Calculated properties

[DFT-PBEsol] lead(IV) sulfide (PbS2) (P42/mnm): lowest optical-branch frequency at the BZ center (negative for an imaginary mode) = -84.09 cm^-1
[PET-OMat-S (machine-learned potential)] ordered Hg0.5Zn0.5S (P63mc): lowest optical-branch frequency at the BZ center (negative for an imaginary mode) = 25.54 cm^-1, Tr(κ_L)/3 at room temperature = 2.120 W m⁻¹ K⁻¹, lattice thermal conductivity perpendicular to the c axis at room temperature = 2.261 W m⁻¹ K⁻¹, lattice thermal conductivity κ_L along c at room temperature = 1.836 W m⁻¹ K⁻¹, isotopically pure lattice thermal conductivity κ_pure at room temperature, averaged over x, y and z = 2.145 W m⁻¹ K⁻¹
[PET-MAD-S 1.6 (machine-learned potential)] tetragonal diplatinum silicide, -1.5% biaxial strain in the (001) plane: lowest optical-branch frequency at the BZ center (negative for an imaginary mode) = 130.3 cm^-1
[DFT-PBEsol] LiBeAs (P4/nmm): lowest optical-branch frequency at the BZ center (negative for an imaginary mode) = 112.0 cm^-1, Tr(κ_L)/3 at room temperature = 10.07 W m⁻¹ K⁻¹, lattice thermal conductivity perpendicular to the c axis at room temperature = 12.59 W m⁻¹ K⁻¹, isotopically pure lattice thermal conductivity κ_pure at room temperature, averaged over x, y and z = 10.10 W m⁻¹ K⁻¹